Computed values

formula  symmetry  system  functional  result
TiRuO3 (titanium ruthenium oxide)  No. 161  -  PBEsol+DMFT  maximum long-time d-shell magnetic moment in the paramagnetic phase 0.037 μB; max. d-shell μ_inst 1.147 μB
Co-Pt compound CoPt  No. 62  -  PBEsol+DMFT  maximum long-time d-shell magnetic moment in the paramagnetic phase 1.290 μB; max. d-shell μ_inst 1.809 μB; quasi-particle mass in units of the bare band mass 2.649
Ta-Ru-Fe compound Ta4RuFe3  No. 123  -  PBEsol+DMFT  maximum long-time d-shell magnetic moment in the paramagnetic phase 1.097 μB; max. d-shell μ_inst 1.952 μB; quasi-particle mass in units of the bare band mass 2.568
PrCrO4  I41/amd  (110) surface, 5.1 Å film  PBEsol+DMFT  maximum long-time d-shell magnetic moment in the paramagnetic phase 0.960 μB; max. d-shell μ_inst 1.781 μB; quasi-particle mass in units of the bare band mass 2.924
Zr-Fe-Al compound Zr2Fe2Al  No. 71  -3% uniaxial strain along [100]  PBEsol+DMFT  maximum long-time d-shell magnetic moment in the paramagnetic phase 0.326 μB; max. d-shell μ_inst 1.805 μB; quasi-particle mass in units of the bare band mass 1.276
La2Ru2SnSi (lanthanum ruthenium tin silicide)  No. 99  -  PBEsol+DMFT  maximum long-time d-shell magnetic moment in the paramagnetic phase 0.090 μB; max. d-shell μ_inst 1.464 μB; quasi-particle mass in units of the bare band mass 1.056
Cr2ZrTi2CP4  Imm2  -  PBEsol+DMFT  maximum long-time d-shell magnetic moment in the paramagnetic phase 2.780 μB; max. d-shell μ_inst 3.176 μB
Fe3Al2Si (iron aluminum silicide)  No. 164  -  PBEsol+DMFT  maximum long-time d-shell magnetic moment in the paramagnetic phase 0.320 μB; max. d-shell μ_inst 1.633 μB; quasi-particle mass in units of the bare band mass 1.449
Ag-Ru compound AgRu  No. 123  -  PBEsol+DMFT  maximum long-time d-shell magnetic moment in the paramagnetic phase 0.447 μB; max. d-shell μ_inst 1.643 μB; quasi-particle mass in units of the bare band mass 1.455
Ti-Cu compound TiCu2  No. 194  Zn-for-Cu substitution (site 1 of 2), 1 in 24  PBEsol+DMFT  maximum long-time d-shell magnetic moment in the paramagnetic phase 0.759 μB; max. d-shell μ_inst 1.797 μB
MoSe2  P-3m1  -  PBEsol+DMFT  maximum long-time d-shell magnetic moment in the paramagnetic phase 0.120 μB; max. d-shell μ_inst 1.797 μB; quasi-particle mass in units of the bare band mass 1.123
CuCrO4 (copper chromium oxide)  No. 63  +0.8% uniaxial strain along [100]  PBEsol+DMFT  maximum long-time d-shell magnetic moment in the paramagnetic phase 0.882 μB; max. d-shell μ_inst 1.672 μB